First-principles data

Calculations on cubic Fe [Fm3̄m] with GGA-PBEsol (remark: doubtful) yield a conventional cell volume of 39.38 Å³ and a number of atoms in the cell of 4.
Calculations on orthorhombic NiScC₂ [Amm2] with r²SCAN yield a conventional cell volume (8 atoms) of 84.64 Å³.